Calculated properties

orthorhombic AuRhZr2 (space group #38) by r2SCAN → ⟨V_Bader⟩(Zr) 14.2 Å³, ⟨V_Bader⟩(Rh) 23.6 Å³, ⟨V_Bader⟩(Au) 25.2 Å³
cubic Ta3CrBa4O12 (space group #229) by r2SCAN+U → ⟨V_Bader⟩(Ba) 20.9 Å³, ⟨V_Bader⟩(Cr) 8.2 Å³, ⟨V_Bader⟩(Ta) 9.6 Å³, ⟨V_Bader⟩(O) 12.4 Å³
monoclinic SnPaRb2Se4 (space group #10) by r2SCAN+rVV10 → ⟨V_Bader⟩(Rb) 28.8 Å³, ⟨V_Bader⟩(Pa) 22.0 Å³, ⟨V_Bader⟩(Sn) 24.3 Å³, ⟨V_Bader⟩(Se) 37.5 Å³
monoclinic CaSr2Ba3O6 (space group #12) by r2SCAN → ⟨V_Bader⟩(Ba) 23.7 Å³, ⟨V_Bader⟩(Sr) 17.3 Å³, ⟨V_Bader⟩(Ca) 12.9 Å³, ⟨V_Bader⟩(O) 17.3 Å³
tetragonal AuCoY2 (space group #123) by r2SCAN → ⟨V_Bader⟩(Y) 15.8 Å³, ⟨V_Bader⟩(Co) 24.1 Å³, ⟨V_Bader⟩(Au) 29.6 Å³
ScGeTaO6 (space group P42nm) by r2SCAN → ⟨V_Bader⟩(Sc) 8.3 Å³, ⟨V_Bader⟩(Ge) 6.1 Å³, ⟨V_Bader⟩(Ta) 9.0 Å³, ⟨V_Bader⟩(O) 12.5 Å³
monoclinic Al2ZnMg2 (space group #15) by r2SCAN → ⟨V_Bader⟩(Mg) 12.3 Å³, ⟨V_Bader⟩(Zn) 25.8 Å³, ⟨V_Bader⟩(Al) 23.1 Å³
orthorhombic ZrCuCsSe3 (space group #63) by r2SCAN+rVV10 → ⟨V_Bader⟩(Cs) 35.2 Å³, ⟨V_Bader⟩(Cu) 13.8 Å³, ⟨V_Bader⟩(Zr) 13.4 Å³, ⟨V_Bader⟩(Se) 31.9 Å³